Compound  Symmetry  Case  Theory  Remark  Result
Rb2ZnBr4  Pnma  -  r2SCAN+rVV10 shifted to the HSE06 gap  -  refractive index at long wavelengths 1.72; electronic permittivity 2.96; refractive index at 589 nm 1.75; birefringence at long wavelengths 0.021; birefringence at 589 nm 0.022; Abbe number 35
CuMn2InTe4  I-42m  -  PBEsol  without LO-TO splitting  highest zone-center phonon 201 cm-1
MnPd4Al3  R-3m  -  r2SCAN  -  colour CIELAB (L*) 77; colour CIELAB (a*) 1; colour CIELAB (b*) 14; colour CIELAB (C*) 14
Sr2Ag4Al3  Fmmm  -  r2SCAN  -  interband ε2 (0.5 eV) 72; interband ε2 (0.75 eV) 54; interband ε2 (1 eV) 39; interband ε2 (1.25 eV) 26; interband ε2 (1.5 eV) 20; interband ε2 (2 eV) 15
TiPd9In2  P4/mmm  -  r2SCAN  -  mean Bader charge (Ti) 1.60 e; mean Bader charge (Pd) -0.36 e; mean Bader charge (In) 0.83 e
Ti4Ga5Sn  P4/m  -  PBEsol  -  density of states within about 0.4 eV of the Fermi level 0.538 states/eV per atom
B2 AuZn  Pm-3m  (110) surface, ending in AuZn over AuZn  r2SCAN  -  surface energy 0.90 J/m2
BaAs2  P21/m  -  HSE06  -  calculated band gap 0.00 eV
Mg3HfPt4  Pmma  -  r2SCAN  -  mean Bader charge (Mg) 1.62 e; mean Bader charge (Hf) 1.85 e; mean Bader charge (Pt) -1.68 e
Ba4PI4Br  C2/m  -  PBEsol  -  volume 44.1 Å³/atom
C3H10BF4N  P21/m  -  r2SCAN+rVV10  -  bulk modulus 17 GPa
Sc3Pd2Al2Ga2  Pm  -  optB88-vdW  -  density of states within about 0.4 eV of the Fermi level 0.592 states/eV per atom
Ba2Zn(BO3)2  R-3m  -  r2SCAN  -  electrons per atom (filled shells, Ba 5p) 5.9; band centre from the valence band top (filled shells, Ba 5p) -10.59 eV; electrons per atom (filled shells, Zn 3d) 10; band centre from the valence band top (filled shells, Zn 3d) -4.24 eV; electrons per atom (filled shells, B 2p) 1.1; band centre from the valence band top (filled shells, B 2p) -4.15 eV
cesium hexafluorogermanate  Fm-3m  hole transport  r2SCAN + spin-orbit coupling  The holes are so heavy that they may hop rather than move in bands, which the calculation assumes  highest power factor over relaxation time (300 K) 1.4 ×10¹⁰ W/(m K² s); highest power factor over relaxation time (600 K) 0.91 ×10¹⁰ W/(m K² s); highest power factor over relaxation time (900 K) 0.90 ×10¹⁰ W/(m K² s)
Sr2CoO2Br2  I4/mmm  -  r2SCAN+U+rVV10  -  calculated band gap 2.88 eV
amorphous C66Si34 (density 2.610 g/cm³)  -  -  r2SCAN+rVV10  a learned potential made the glass; this method failed its lab check; its conductivities tend to be low  Allen-Feldman thermal conductivity at 300 K 1.14 W/(m K); thermal diffusivity at 300 K 0.578 mm²/s
AlxGa1−xN (x = 0.25)–AlN heterointerface, (0001) orientation, at the in-plane lattice constant of AlN  -  -  HSE06 + spin-orbit coupling  -  electron barrier from the first layer into the second 1.139 eV; calculated first layer's gap 3.856 eV; calculated second layer's gap 5.636 eV
C10H8ClMnN3O2  P-1  -  r2SCAN+rVV10  -  electrons per atom (filled shells, N 2p) 3.2; band centre from the valence band top (filled shells, N 2p) -5.48 eV; electrons per atom (filled shells, H 1s) 0.7; band centre from the valence band top (filled shells, H 1s) -6.68 eV; electrons per atom (filled shells, Cl 3p) 5.7; band centre from the valence band top (filled shells, Cl 3p) -2.46 eV
Nb5Te4  I4/m  V_Te^{0}, Te-rich  r2SCAN  -  formation energy 2.73 eV
Y2Zr5O13  P1  -  r2SCAN  -  volume 12.0 Å³/atom
Ca2AlNbO6  I4/m  -  r2SCAN  -  field gradient Vzz (Ca) -3.17 ×10²¹ V/m²; field gradient's asymmetry (Ca) 0.00; quadrupole coupling size (Ca) 3.13 MHz; highest NQR line (Ca) 0.671 MHz; field gradient Vzz (Al) -0.065 ×10²¹ V/m²; field gradient's asymmetry (Al) 0.00
Mn3GeSn2  P6/mmm  spins ferromagnetic  r2SCAN  -  lattice constant a 5.201 Å; lattice constant c 4.632 Å; density 7.266 g/cm³; mean distance to the nearest neighbour 2.654 Å
NiSb on Si(110)  -  -  r2SCAN  -  interface energy 0.57 J/m²
K3USn2Te6  C2/m  -  r2SCAN+rVV10  -  formation energy -0.89 eV/atom
ScIn(BO3)2  R-3  Zr_Sc  HSE06  further charges may be stable  transition level above valence band (+1/0) 5.16 eV; transition level below conduction band (+1/0) 0.81 eV; transition level above valence band (0/-1) 5.40 eV; transition level below conduction band (0/-1) 0.58 eV; transition level above valence band (-1/-3) 5.82 eV; transition level below conduction band (-1/-3) 0.16 eV
SrSF6  C2  -  PET-MAD-S 1.6+D3(BJ) (machine-learned potential)  without LO-TO splitting  highest zone-center phonon 777 cm-1
TbBiNi2O6  R3  -  r2SCAN+U shifted to the HSE06 gap  -  refractive index at long wavelengths 2.23; electronic permittivity 4.98; refractive index at 589 nm 2.38; birefringence at long wavelengths 0.100; birefringence at 589 nm 0.134; onset of direct absorption at 1 per μm 2.54 eV
CaRhO3  Cmcm  -  r2SCAN  -  bulk modulus 175 GPa
SrSn4Se8  R-3m  -  r2SCAN+rVV10  -  states at the Fermi level 0.40 per eV per atom
cubic HfO2 (110)/InP (110) stack  -  -  r2SCAN+rVV10  -  work of separation 0.883 J/m²; shortest distance across 2.03 Å; interface dipole -1.86 eV
HoPtSi  Pnma  -  r2SCAN  -  interband ε2 (0.5 eV) 37; interband ε2 (0.75 eV) 24; interband ε2 (1 eV) 18; interband ε2 (1.25 eV) 17; interband ε2 (1.5 eV) 20; interband ε2 (2 eV) 14
BaSc2Te4  Pnma  I_Te, site 4c at 0.3 0.25 0.85  HSE06  -  transition level above valence band (+1/0) 1.02 eV; transition level below conduction band (+1/0) 0.02 eV